Simulation summary

Crystal  Space group  System  Functional  Remark  Surface energy [J/m2]
La2Ir2Si  C2/c  (11-1) surface  DFT-LDA  -  1.18
Al2AsSb  Pmc21, No. 26  (010) slab, t_film = 14.4 Å  r²SCAN  -  0.62
Ag3CaIn  I4mm, No. 107  (100) slab, t_film = 8.2 Å  rev-vdW-DF2  doubtful: it includes the strain energy of another functional's geometry  0.82
ilmenite-type ZnGeO3  R-3  (10-11) surface, 8.2 Å film  r²SCAN  -  1.53
NbTa2W5  I4/mmm, No. 139  (100) slab, t_film = 6.8 Å  GGA-PBEsol  -  3.38
CaBe2P2  P-3m1  (10-11) surface  r²SCAN  -  0.53
CrPPd  P-62m, No. 189  (10-10) slab, t_film = 10.9 Å  SevenNet-0 (machine-learned potential)  -  0.94
Be4Se5Zn  Cmc21, No. 36  (310) slab  r2SCAN+rVV10  -  0.62
CSiTi2  P63/mmc, No. 194  (10-11) slab  r²SCAN  -  2.26
Cl6RbV  C2/m, No. 12  (010) slab, t_film = 17.2 Å  r²SCAN  -  0.06
chromatite (CaCrO4)  -  (310) slab, without spin polarization  r²SCAN  -  0.47
LaOSe  I41/acd, No. 142  (114) slab  r²SCAN  may be polar  0.70
CdCu2In2Se5  C2221, No. 20  (401) slab  r²SCAN  -  0.43
CsHO  Pnma, No. 62  (100) slab, t_film = 4.4 Å  r2SCAN+rVV10  -  0.30
Al2CePd2  P4/nmm, No. 129  (112) slab  r²SCAN  -  1.25
Mn4GeSi3  Pm  (10-1) surface  r²SCAN  -  1.44